Computed values

r2SCAN+U run on Mn3O4 in I41/a finished: formation energy = -2.0 eV atom⁻¹ [expt.: Mn3O4 (spinel): formation enthalpy -1388 kJ/mol]
r2SCAN meta-GGA run on TiMo₂In in I4/mmm, No. 139 (remark: the magnetic order is undecided) finished: site magnetic moment (max.) = 1.10 μB, net magnetization = 0.08 T, magnitude of the spin polarisation of the Fermi-level density of states = 11 %, ferromagnetic stabilization energy relative to the lowest competing magnetic order = 0.0 meV per magnetic atom
TASK run on Ba₄PBiO in I4mm, No. 107 finished: hole eff. mass (directional harmonic avg.) = 0.434 mₑ
r2SCAN meta-GGA run on Fe₃GaGe₂ in P6/mmm, No. 191 finished: electric field gradient (EFG) Vzz at germanium nuclei = -16.4 ×10²¹ V/m², ηQ(Ge) = 0.00, absolute value of eQV_zz/h at the germanium nucleus = 78.0 MHz, highest Ge NQR frequency = 13.0 MHz
r2SCAN+rVV10 with HSE06 band edges run on cubic KMgF₃(100) deposited on tetragonal Pb₂ZrTiO₆(110) [perovskite (100)] finished: valence-band offset (KMgF₃ minus Pb₂ZrTiO₆) = -3.75 eV
r2SCAN meta-GGA run on La₂Cu₂O₂SeS in P4mm, No. 99 (remark: signs depend on the cell's orientation) finished: r51^el = 0.10 pm/V, r33^el = 0.08 pm/V, r13^el = 0.09 pm/V
HSE06 hybrid DFT run on Sm₂CuAl in P4/mmm, No. 123 finished: net magnetization = 3.1 μ_B/atom
r2SCAN meta-GGA run on amorphous Co₀.₅₄Fe₀.₂₃Nb₀.₁₃Ta₀.₁ (remark: a learned potential made the glass) finished: gravimetric density = 9.781 g/cm3, average CN = 12.575, bond length (mean) = 2.635 angstrom, energy of formation from the elements = 0.066 eV atom⁻¹
r2SCAN meta-GGA run on Nb₂MoO₆ in P1̄, No. 2 finished: site magnetic moment (max.) = 1.08 μB, net magnetization = 0.00 T, ferromagnetic stabilization energy relative to the lowest competing magnetic order = -93 meV per magnetic atom
r2SCAN meta-GGA run on CrAs in P6₃/mmc, No. 194 finished: lightness (L*) = 71, CIELAB red-green coordinate a* = -1, CIELAB b* = -4, C* = 4
r2SCAN meta-GGA run on Cd4ZnTe5 in I-4 finished: G = 16 GPa, tensile modulus = 42 GPa
r2SCAN+U run on Na₃PuO₄(OH)₂ in Fdd2, No. 43 finished: depth of the other spin channel's band edge below the valence band maximum = 0.14 eV, onset of opposite-spin states above the bottom of the conduction band = 0.13 eV
r2SCAN meta-GGA run on Ba₃CaCuSi₆O₁₇ in Ama2, No. 40 finished: electron effective mass along c = 35 mₑ, effective mass of electrons along the crystallographic b axis = 46 mₑ
HSE06+D3 run on beta-KrF₂, at 8 GPa finished: cell volume per atom = 16 Å3/atom
r2SCAN+rVV10 run on ZnGa₄As₄S in R3m, No. 160 finished: G = 45 GPa, tensile modulus = 113 GPa
r2SCAN meta-GGA run on VNiSi in Pnma, (001) surface, ending in V over Si finished: atom-projected moment m of the V atoms closest to the surface = 2.00 μB
r2SCAN meta-GGA run on Ca₃Ni₂Zn₂As₄ in P3̄m1, No. 164 finished: n(Ni 3d) per atom summed over filled states = 9.0, barycentre of the filled part of the Ni 3d band referenced to the Fermi energy = -1.41 eV, n(Zn 3d) per atom summed over filled states = 10, barycentre of the filled part of the Zn 3d band referenced to the Fermi energy = -7.31 eV, n(As 4s) per atom summed over filled states = 1.7, barycentre of the filled part of the As 4s band referenced to the Fermi energy = -11.10 eV
r2SCAN meta-GGA run on TiO₂ in Pnma, No. 62 finished: electron DOS effective mass = 4.5 mₑ, Nc at 300 K = 2.4e+20 cm⁻³, splitting between the lowest and second-lowest conduction bands = 0.00 eV, hole effective mass = 3.3 mₑ, mdh* = 6.2 mₑ, NV (300 K) = 3.9e+20 cm⁻³ [expt.: TiO2 (anatase, I41/amd): hole mass 0.8 m_e]
HSE06 hybrid DFT run on Nb₂Cu₃Ag in P6̄m2, No. 187 finished: formation energy = 0.1 eV atom⁻¹
r2SCAN meta-GGA run on Pd₃PtAg₄ in Immm, No. 71 finished: absorptive part ε2 of the interband dielectric function averaged from 800 to 2500 nm = 22
HSE06 hybrid DFT run on Ca₃Al₂O₆ in R3, No. 146 finished: formation energy = -3.1 eV atom⁻¹ [expt.: Ca3Al2O6 (Pa-3): formation enthalpy -3587.8 kJ/mol (298.15 K)]
r2SCAN meta-GGA run on PdZn3 in Pmmn finished: Im ε_inter at ħω = 0.5 eV = 48, Im ε_inter at ħω = 0.75 eV = 24, Im ε_inter at ħω = 1 eV = 22, Im ε_inter at ħω = 1.25 eV = 22, Im ε_inter at ħω = 1.5 eV = 22, Im ε_inter at ħω = 2 eV = 11
r2SCAN+rVV10 run on C₁₄H₄N₂O₈Pb₂ in C2/c, No. 15 finished: C44 = 6.1 GPa, C55 = 6.8 GPa, C66 = 16.7 GPa, C15 = -0.9 GPa, C25 = 0.3 GPa, C35 = -1.8 GPa
r2SCAN+SOC run on NaLiCoO3 in C2/c finished: Co orbital moment for magnetization along the b axis = 0.044 μB